Simulation summary

RbLa(CO3)2 in Pmc21
functional: GGA-PBE
volume of the conventional unit cell (Z = 2): 302.6 Å³

FrLiZnPo2 in I-4m2
functional: HSE06
unit cell volume: 349.5 Å³
number of atoms in the cell: 10

NaMn(CO3)2 in P-1
functional: r2SCAN+U
cell volume: 104.3 Å³
number of atoms in the cell: 10

Sb₃As₅Se₁₂ in Pm
functional: r2SCAN+D3(BJ)
cell volume (Z = 1): 518.5 Å³

Pt₃SrP in P4mm
functional: HSE06
volume of the conventional unit cell (Z = 1): 91.50 Å³

Si2CGe in P3m1
functional: GGA-PBEsol
conventional cell volume: 59.90 Å³
number of atoms in the cell: 4

Pb₂Rh₃Ba in P6/mmm
functional: HISS
volume of the unit cell (6 atoms): 131.1 Å³

Ra3GeO5 in I4/mcm
functional: r²SCAN
unit cell volume: 675.0 Å³
number of formula units Z: 4

TlAgGeCl₆ in P312
functional: GGA-PBEsol
unit cell volume (Z = 1): 251.8 Å³

thallium arsenic selenide (Tl₃AsSe₃) in R3m
functional: GGA-PBE
unit cell volume (hexagonal axes, 21 atoms): 790.0 Å³

TmNaRb₂Cl₆ in Fm-3m
functional: r2SCAN+rVV10
unit cell volume (40 atoms): 1143 Å³

Ta₃SbO₁₀ in Pmm2
functional: SevenNet-l3i5 (machine-learned potential)
unit cell volume: 198.2 Å³
number of formula units Z: 1
volume per atom: 14.15 Å³